crystal; space group; case; functional; theoretical surface bandgap Eg [eV]
AlKTe2(1 0 1) slab; I4/mcm; outermost layer Te, subsurface KAl; r²SCAN+rVV10; 2.10
NaBS2; R-3c; (0001) surface, ending in NaBS2 over NaBS2; r²SCAN; 2.84